Calculated properties

We ran r²SCAN on CaHf$_2$O$_2$ (R$\bar{3}$m, No. 166) and found that its enthalpy of formation is -2.39 eV/atom.
We ran r2SCAN+U on Cs$_2$Fe$_2$U$_3$O$_{13}$ (R$\bar{3}$m, No. 166) and found that its maximum local moment m$_{max}$ is 3.64 μ_B, its saturation magnetisation μ_0M_s is 0.00 T and its energy gain of the FM state over the most stable alternative spin configuration is -134 meV per magnetic atom.
We ran r²SCAN on NaGaO$_2$ (R$\bar{3}$m, No. 166) and found that its enthalpy of formation is -2.02 eV/atom.
When L11 PtCu (under 5 GPa) is calculated with MACE-MPA-0 (machine-learned potential), the cell volume per atom is 13.7 Å^3/atom.